DFT results

Formula; Space group; Functional; Result
WCo2Pt; Cmcm; MACE-MPA-0 (machine-learned potential); unit-cell volume (Z = 4) 208.1 Å³
La2Ru3CoPb4; P-4m2; vdW-DF3-opt2; unit-cell volume (10 atoms) 230.8 Å³
LiAg7Cd16Al8S32; I-42m; r²SCANh; "unit-cell volume 2961 Å³; number of atoms in the cell 128; volume per atom 23.13 Å³"
In4S3; Pnnm; r²SCAN+rVV10; unit-cell volume (28 atoms) 710.1 Å³
La2Pt2IBr; C2/m; r²SCAN+D3(BJ); "unit-cell volume 746.2 Å³; number of atoms in the cell 24"
Nb2MoCu; P4/mmm; r²SCAN-L; unit-cell volume (4 atoms) 64.15 Å³
Ti5Fe4Sb4; R3m; PBE; unit-cell volume (hexagonal axes, Z = 3) 652.9 Å³
CsHTe; Pnna; HSE06; "unit-cell volume 838.6 Å³; number of formula units Z 8"
Ca3Zn2Sb4; C2/m; r²SCAN+rVV10; "unit-cell volume 477.4 Å³; number of formula units Z 2"
bct Sn; I4/mmm; PBE; "unit-cell volume 55.58 Å³; number of atoms in the cell 2"
CdSbCl; P21/m; rVV10; "unit-cell volume 177.8 Å³; number of atoms in the cell 6; volume per atom 29.64 Å³"
Zr4PtGa3; P4/mmm; r²SCAN; "unit-cell volume 147.9 Å³; number of atoms in the cell 8; volume per atom 18.49 Å³"
HfAuCuIn; F-43m; LDA; "unit-cell volume 269.1 Å³; number of atoms in the cell 16"
AgInTe2; P21; r²SCAN; "unit-cell volume 548.1 Å³; number of formula units Z 4; volume per atom 34.26 Å³"
BaBi2O4; Fd-3m; MACE-MPA-0 (machine-learned potential); unit-cell volume (Z = 8) 1131 Å³
Sc2BiSe; R3m; PET-MAD-S 1.6 (machine-learned potential); "unit-cell volume (hexagonal axes, 12 atoms) 282.4 Å³; volume per atom 23.53 Å³"